Simulation summary

Compound  Symmetry  Theory  Remark  Result
K$_{2}$Zn$_{3}$GeP$_{4}$  #21  r2SCAN+rVV10  -  magnetic moment per formula unit 0.00 μB
CsPt9CuSiAs2  Amm2  DFT-r2SCAN  -  magnetic moment per formula unit 0.00 μB
Rb3Ag3As2  R-3m  DFT-PBE  -  net magnetic moment 0.00 μB/formula unit
FeZn$_{7}$ intermetallic  #225  MS1  -  net moment per formula unit 2.09 μB
GdTh$_{2}$Fe$_{9}$ intermetallic  #160  PBEsol+U  another spin order may be lower  total spin moment per formula unit 23.70 μB
MnCo10Ni  Pmm2  HSEsol  doubtful: the result may owe much to the strain of another method's geometry; another spin order may be lower  total magnetic moment 22.18 μB per formula unit
cesium manganese bromide (CsMnBr$_{3}$)  #194  r2SCAN+U+rVV10  -  net magnetic moment 0.00 μB/formula unit
NaCl-type DyBi  -  r2SCAN+rVV10  4f moments left out  net magnetic moment 0.00 μB/formula unit